DFT results

With PBE+D3(BJ), we obtain for trigonal Zn₂SeTe (No. 156) a cell volume V of 101.8 Å³, a number of atoms in the cell of 4 and a volume per atom of 25.45 Å³.
Calculations on tetragonal Li₃SmMg₄ (No. 122) with r2SCAN yield a unit cell volume of 741.1 Å³ and a number of formula units Z of 4.
With PBEsol, we obtain for cubic HfS₂ (No. 227) a cell volume V (Z = 16) of 1065 Å³ and a volume per atom of 22.18 Å³.
With r²SCAN+D3(BJ), we obtain for C4H8I4Sn (P-421c) a cell volume of 634.4 Å³, a number of atoms in the cell of 34 and a volume per atom of 18.66 Å³.
With revPBE+D3, we obtain for PdH (Fm-3m) a cell volume V of 66.32 Å³, a number of formula units Z of 4 and a volume per atom of 8.290 Å³.
With MACE-MPA-0 (machine-learned potential), we obtain for orthorhombic Ta₂AuCu (No. 47) a volume of the conventional unit cell (4 atoms) of 65.01 Å³.
With r2SCAN, we obtain for monoclinic CsRbK₂I₄ (No. 10) a cell volume V (8 atoms) of 396.6 Å³.
With r2SCAN, we obtain for orthorhombic K₂SiN₂ (No. 72) a cell volume of 329.4 Å³, a number of atoms in the cell of 20 and a volume per atom of 16.47 Å³.
With PET-OMat-S (machine-learned potential), we obtain for tetragonal CaZrPt₂Sn (No. 119) a unit cell volume (10 atoms) of 225.6 Å³.
Calculations on CN2OSe2 (P212121) with r²SCAN+D3(BJ) yield a cell volume of 435.7 Å³ and a number of atoms in the cell of 24.
Calculations on TaSe2H (Cm) with rVV10 yield a conventional cell volume of 139.8 Å³ and a number of atoms in the cell of 8.
With r²SCAN+rVV10, we obtain for triclinic K₂Hg₅Se₆ (No. 1) a volume of the unit cell (Z = 1) of 369.1 Å³.
Calculations on Na3NiIn2O6 (C2/m) with r²SCAN+U yield a unit-cell volume of 277.2 Å³ and a number of formula units Z of 2.
Calculations on RbSbO2 (C2/c) with r2SCAN yield a volume of the unit cell (Z = 4) of 336.7 Å³.
Calculations on CsRbO6Cl2 (R3m) with PBE yield a cell volume (hexagonal axes) of 629.7 Å³ and a number of formula units Z of 3.
Calculations on hexagonal HfAlC (No. 186) with r2SCAN yield a unit cell volume (6 atoms) of 82.32 Å³.
With r2SCAN, we obtain for orthorhombic NaSi₂N₃ (No. 36) a cell volume V (24 atoms) of 253.0 Å³.
Calculations on monoclinic ZnAlSiAsTe₃ (No. 8) with HSE06 yield a conventional cell volume of 391.2 Å³, a number of atoms in the cell of 14 and a volume per atom of 27.94 Å³.
Calculations on orthorhombic Ca₂Au₃Al₄Si₂ (No. 65) with r2SCAN yield a unit-cell volume (Z = 2) of 429.7 Å³.
Calculations on BaFe4As12 (Im-3) with r2SCAN yield a cell volume V of 588.5 Å³, a number of formula units Z of 2 and a volume per atom of 17.31 Å³.
Calculations on monoclinic RbGdW₂O₈ (No. 15) with r²SCAN+U+rVV10 yield a volume of the conventional unit cell of 643.2 Å³ and a number of atoms in the cell of 48.
Calculations on A15 Mo₃Ga with MACE-MPA-0 (machine-learned potential) yield a unit cell volume (8 atoms) of 122.9 Å³.
With r2SCAN, we obtain for cubic Li₂CuSn (No. 216) a unit-cell volume (Z = 4) of 245.0 Å³ and a volume per atom of 15.31 Å³.
Calculations on rhombohedral In₂Al₃As₃Sb₂ (No. 160) with PBEsol yield a unit cell volume (hexagonal axes) of 822.1 Å³ and a number of formula units Z of 3.